HSE gives V$_{10}$InGa (space group No. 12) (+2% biaxial strain in the (100) plane) a D(E) averaged from about 0.4 eV below to about 0.4 eV above E$_{F}$ of 0.582 states/eV per atom, a strain-induced change in total energy of 11.45 meV per atom and an average in-plane normal stress (+ tensile, − compressive) of 6.389 GPa.
vdW-DF-cx gives ZrNbAg$_{12}$Sb$_{2}$ (space group No. 139) a D(E) averaged from about 0.4 eV below to about 0.4 eV above E$_{F}$ of 0.683 states/eV per atom.
HSE predicts that URhGa (space group No. 189) has a D(E) averaged from about 0.4 eV below to about 0.4 eV above E$_{F}$ of 0.494 states/eV per atom, a near-E$_{F}$ spin polarization of 7.61 % and a largest on-site spin moment of 1.976 μB.
HSE gives the point defect Ca$_\text{La}^{0}$ in CaLaPt$_{4}$ (space group No. 216) (24-atom cell) a D(E) averaged from about 0.4 eV below to about 0.4 eV above E$_{F}$ of 0.529 states/eV per atom.
GGA-PBEsol predicts that Mn substituting for Sb in Pt2SbSe3 (space group P-3) (1 in 6) has a D(E) averaged from about 0.4 eV below to about 0.4 eV above E$_{F}$ of 0.393 states/eV per atom, a near-E$_{F}$ spin polarization of -4.84 %, a net magnetic moment of the simulation cell (spin only) of 4.297 μB and a largest on-site spin moment of 4.206 μB.
GGA-PBEsol gives a neutral Pd-on-Ga antisite (4-fold site) in Y2Pd4Ga3Ge (space group P-4m2) (30-atom cell) a D(E) averaged from about 0.4 eV below to about 0.4 eV above E$_{F}$ of 0.541 states/eV per atom.
EV93 predicts that Cu$_{12}$Si$_{5}$ (space group No. 155) has a D(E) averaged from about 0.4 eV below to about 0.4 eV above E$_{F}$ of 0.288 states/eV per atom.
HSE gives the point defect Br$_\text{S}$ (3-fold site) in Chevrel-phase SrMo$_{6}$S$_{8}$ (1 in 16) a D(E) averaged from about 0.4 eV below to about 0.4 eV above E$_{F}$ of 0.341 states/eV per atom.
HSE gives the point defect H$_\text{i}^{0}$ in TaNb$_{2}$Mo$_{5}$ (space group No. 139) (32-atom cell) a D(E) averaged from about 0.4 eV below to about 0.4 eV above E$_{F}$ of 0.438 states/eV per atom.
GGA-PBEsol predicts that Se substituting for P (site 2 of 2) in In5P3As2 (space group C2/m) (1 in 9) has a D(E) averaged from about 0.4 eV below to about 0.4 eV above E$_{F}$ of 0.439 states/eV per atom.
GGA-PBEsol predicts that YZnAl (space group No. 194) (on the lattice of YZnSn) has a D(E) averaged from about 0.4 eV below to about 0.4 eV above E$_{F}$ of 0.640 states/eV per atom.
r²SCAN predicts that Mg$_{4}$NiRh (space group No. 10) has a D(E) averaged from about 0.4 eV below to about 0.4 eV above E$_{F}$ of 0.369 states/eV per atom, a maximum zone-centre vibrational frequency of the computational cell of 333.0 cm-1 and a mixing energy relative to Mg$_{2}$Rh and Mg$_{2}$Ni in the I4/mmm structure of -3.404 meV per atom.
r²SCAN predicts that Sn$_{3}$Ge$_{5}$C$_{2}$ (space group No. 44) has a D(E) averaged from about 0.4 eV below to about 0.4 eV above E$_{F}$ of 0.175 states/eV per atom.
GGA-PBEsol gives WNbGeSi$_{3}$ (space group No. 123) a D(E) averaged from about 0.4 eV below to about 0.4 eV above E$_{F}$ of 0.254 states/eV per atom, a VRH shear modulus G of 161.6 GPa, a modulus of elasticity (Hill average) of 381.0 GPa, an elastic modulus C$_{11}$ of 330.4 GPa, an elastic modulus C$_{12}$ of 142.2 GPa and an elastic modulus C$_{13}$ of 99.96 GPa.
HSE predicts that L10 NiFe (space group P4/mmm) has a D(E) averaged from about 0.4 eV below to about 0.4 eV above E$_{F}$ of 0.445 states/eV per atom, a near-E$_{F}$ spin polarization of -52.94 % and a largest on-site spin moment of 3.132 μB. In the lab, Fe0.5Ni0.5 (alloy, Fm-3m) shows an ordered moment of 2.6 μB (for Fe, neutron diffraction and magnetometry).
vdW-DF-C09 gives Sc$_{4}$TiVNi$_{6}$ (space group No. 12) a D(E) averaged from about 0.4 eV below to about 0.4 eV above E$_{F}$ of 0.872 states/eV per atom.
GGA-PBEsol gives the point defect Na$_\text{Ca}$ in CaCo$_{2}$As$_{2}$ (space group No. 67) (1 in 6) a D(E) averaged from about 0.4 eV below to about 0.4 eV above E$_{F}$ of 0.708 states/eV per atom, a near-E$_{F}$ spin polarization of 5.84 %, a net magnetic moment of the simulation cell (spin only) of 2.576 μB and a largest on-site spin moment of 0.478 μB.
r2SCAN+D4 gives Al$_{8}$C$_{3}$N$_{4}$ (space group No. 166) a D(E) averaged from about 0.4 eV below to about 0.4 eV above E$_{F}$ of 0.082 states/eV per atom.
GGA-PBEsol gives Ca$_{2}$RuGa$_{3}$ (space group No. 194) a D(E) averaged from about 0.4 eV below to about 0.4 eV above E$_{F}$ of 0.553 states/eV per atom, a VRH shear modulus G of 48.27 GPa, a modulus of elasticity (Hill average) of 119.6 GPa, an elastic modulus C$_{11}$ of 120.5 GPa, an elastic modulus C$_{12}$ of 39.68 GPa and an elastic modulus C$_{13}$ of 51.18 GPa.
r²SCAN gives the point defect V$_\text{P}^{0}$ in W$_{2}$Fe$_{3}$P (space group No. 194) (36-atom cell) a D(E) averaged from about 0.4 eV below to about 0.4 eV above E$_{F}$ of 0.655 states/eV per atom, a near-E$_{F}$ spin polarization of -2.23 %, a net magnetic moment of the simulation cell (spin only) of 44.6 μB and a largest on-site spin moment of 2.576 μB.
r²SCAN predicts that HfTi$_{3}$N$_{2}$ (space group No. 74) has a D(E) averaged from about 0.4 eV below to about 0.4 eV above E$_{F}$ of 0.457 states/eV per atom, a maximum zone-centre vibrational frequency of the computational cell of 633.0 cm-1 and a mixing energy relative to Ti$_{2}$N and Hf$_{2}$N in the P42/mnm structure of 26.01 meV per atom.
HSE predicts that a neutral Pd vacancy (site 3 of 5) in Pd12CuSn3 (space group P4/mmm) (32-atom cell) has a D(E) averaged from about 0.4 eV below to about 0.4 eV above E$_{F}$ of 0.447 states/eV per atom.
rVV10 predicts that the point defect V$_\text{Ti}^{0}$ in ZrTiTe$_{4}$ (space group No. 10) (48-atom cell) has a D(E) averaged from about 0.4 eV below to about 0.4 eV above E$_{F}$ of 0.469 states/eV per atom.
optPBE-vdW predicts that WOCl3 (space group Cmcm) has a D(E) averaged from about 0.4 eV below to about 0.4 eV above E$_{F}$ of 0.606 states/eV per atom.
HSE gives Zr substituting for La in La6RhCo2 (space group P-31m) (1 in 18) a D(E) averaged from about 0.4 eV below to about 0.4 eV above E$_{F}$ of 0.730 states/eV per atom.
r2SCAN+rVV10 predicts that the point defect Pb$_\text{Al}$ (13-fold site) in Mn$_{2}$FeAl$_{3}$ (space group No. 123) (1 in 12) has a D(E) averaged from about 0.4 eV below to about 0.4 eV above E$_{F}$ of 0.620 states/eV per atom, a near-E$_{F}$ spin polarization of -29.16 %, a net magnetic moment of the simulation cell (spin only) of 24.96 μB and a largest on-site spin moment of 3.354 μB.
HSE predicts that a neutral Si vacancy (site 4 of 5) in Nb5Mo5Si6 (space group P1) (32-atom cell) has a D(E) averaged from about 0.4 eV below to about 0.4 eV above E$_{F}$ of 0.443 states/eV per atom.
HSE12+SOC gives La3YRh4 (space group Cm) a D(E) averaged from about 0.4 eV below to about 0.4 eV above E$_{F}$ of 0.293 states/eV per atom and a mixing energy relative to LaRh and YRh in the Cmcm structure of 6.561 meV per atom.
LDA predicts that Cd$_{2}$Pt$_{2}$SiGe (space group No. 26) has a D(E) averaged from about 0.4 eV below to about 0.4 eV above E$_{F}$ of 0.335 states/eV per atom.
GGA-PBEsol predicts that Y$_{5}$ScCu$_{4}$ (space group No. 123) has a D(E) averaged from about 0.4 eV below to about 0.4 eV above E$_{F}$ of 0.950 states/eV per atom.
rVV10 gives the point defect Se$_\text{i}^{0}$ in Hf$_{3}$Se$_{4}$Te$_{2}$ (space group No. 12) (27-atom cell) a D(E) averaged from about 0.4 eV below to about 0.4 eV above E$_{F}$ of 0.146 states/eV per atom.
N12-SX gives Li$_{2}$MgNi$_{3}$H$_{9}$ (space group No. 164) a D(E) averaged from about 0.4 eV below to about 0.4 eV above E$_{F}$ of 0.109 states/eV per atom.